Crystal  Space group  Case  Functional  Calculated bandgap energy [eV]  measured
AuInS₂  Ibam  -  HSE  2.31  -
MgS₂  Pa-3  -  HSE  3.53  -
MoF₆  P-31m  at 2 GPa  DSH  8.90  -
Y₃Co₄Ga₄  I-43m  -  r²SCAN  0.00  -
GdRhTe  F-43m  -  HSE  0.79  -
ZrRuTe  F-43m  +0.8% uniaxial strain along [111]  HSE  1.86  -
MgBrCl  C2/m  -  HSE  6.03  -
Nb₆PtGa  Pm-3  -  r²SCAN  0.00  -
BaWF6  C2/m  -  HSE  2.21  -
chalcopyrite CdSiAs₂  -  -  HSE06 with spin-orbit coupling  1.58  band gap 1.55 eV (chalcopyrite)
Cu₂Ga₂STe₃  Pc  P1 atomic arrangement with 42% mixed pairs  r²SCAN  0.37  -
Sr3Au2Zn2Sb4  P-3m1  -  HSE  0.00  -